r²SCAN gives amorphous Si59Al25Ti16 oxide (remark: a learned potential made the glass) a static dielectric constant of 6.434.

r²SCAN predicts that Pt3In7 (Im-3m) has a plasma energy of 4.7 eV, a root mean square Fermi speed of 0.92 ×10⁶ m/s, a states of both spins at Fermi level of 0.21 per eV per atom, an electron phonon coupling lambda of 0.25, a transport electron phonon coupling of 0.26 and a phonon energy below which half of the transport coupling lies of 9.9 meV.

r²SCAN predicts that K2PdBrF3 (Amm2) has a r2SCAN gap without the coupling of 1.34 eV.

r²SCAN gives Mg2ZnAs2 (Ibam, no. 72) a mean Bader basin volume (Mg) of 6.7 Å³, a mean Bader basin volume (Zn) of 14.7 Å³ and a mean Bader basin volume (As) of 35.3 Å³.

SG4 predicts that CdPbAs2 (I-42d, no. 122) has a computed band gap of 0.00 eV.

GGA-PBEsol predicts that a neutral As interstitial in Bi4As3 (R-3m) (28-atom cell) has a density of states within about 0.4 eV of the Fermi level of 0.490 states/eV per atom.

r²SCAN gives L12 NbCo3 a states at the Fermi level of 0.67 per eV per atom.

r2SCAN, for one domain at 0 K predicts that ScAl2N3 (Pmn21) has a size of the longitudinal piezoelectric coefficient d along c of 18.7 pC/N.